Calculated properties

formula & space group & functional & threshold energy for direct absorption of 1 per micrometer [eV] & calculated offset of the absorption onset above the band gap [eV] & threshold energy for direct absorption of 10 per micrometer [eV] & α_direct at λ = 589 nm [per μm] & ideal PCE at 0.5 μm absorber thickness (direct transitions only) [%] \\
\hline
K3NpSi2O8 & No. 12 & r2SCAN shifted to the HSE06 gap & 3.36 & 0.21 & 4.36 & 0.00 & 1.4 \\
K3ThU2O9 & No. 156 & r2SCAN+U shifted to the HSE06 gap & 4.60 & 1.80 & 4.73 & 0.00 & 0.2 \\
RbNaCu2F8 & No. 82 & r2SCAN shifted to the HSE06 gap & 3.73 & 0.15 & 3.78 & 0.00 & 0.4 \\
Na3RuH7 & No. 136 & r2SCAN shifted to the HSE06 gap & 4.87 & 0.87 & 5.94 & 0.00 & 0.0 \\
InAsO4·H2O & No. 2 & r2SCAN shifted to the HSE06 gap & 4.99 & 0.63 & 5.83 & 0.00 & 0.0 \\
KYMgCl6 & P-31c & r2SCAN+rVV10 shifted to the HSE06 gap & 6.74 & 0.08 & 6.84 & 0.00 & 0.0 \\
CuMg5Cl12 & No. 12 & r2SCAN+rVV10 shifted to the HSE06 gap & 2.76 & 0.01 & 4.66 & 0.00 & 1.5 \\
Bi3Zn2Ta3O14 & No. 166 & r2SCAN shifted to the HSE06 gap + SOC & 3.28 & 0.25 & 3.69 & 0.00 & 2.4 \\
CsRbS2 & No. 62 & r2SCAN+rVV10 shifted to the HSE06 gap & 3.30 & 0.55 & 4.78 & 0.00 & 3.1 \\
FeHfTaO6 & No. 102 & r2SCAN+U shifted to the HSE06 gap & 3.94 & 0.31 & 4.24 & 0.00 & 0.1 \\
Rb2GdYS4 & No. 164 & r2SCAN+rVV10 shifted to the HSE06 gap & 3.71 & 0.43 & 3.92 & 0.00 & 0.9 \\
Li2ScCl5 & No. 63 & r2SCAN shifted to the HSE06 gap & 5.21 & 0.36 & 5.46 & 0.00 & 0.0 \\
RbMnBr2Cl & No. 166 & r2SCAN+U+rVV10 shifted to the HSE06 gap & 4.65 & 0.01 & 5.19 & 0.00 & 0.0 \\
In2WO6 & No. 136 & r2SCAN shifted to the HSE06 gap & 3.80 & 0.73 & 4.33 & 0.00 & 0.4 \\
MgCoGaO4 & P4122 & r2SCAN+U shifted to the HSE06 gap & 4.32 & 0.24 & 4.71 & 0.00 & 0.0 \\
CoCrCl6 & No. 5 & r2SCAN+U+rVV10 shifted to the HSE06 gap & 3.41 & 0.18 & 3.62 & 0.00 & 1.6 \\